With r2SCAN, we obtain for Sr4ZrTi3O12 [Pmmm] a unit cell volume (20 atoms) of 250.4 Å³.

Calculations on Cs4BeAsP [R3m] with MS2 yield a unit-cell volume (hexagonal axes) of 879.8 Å³, a number of atoms in the cell of 21 and a volume per atom of 41.90 Å³.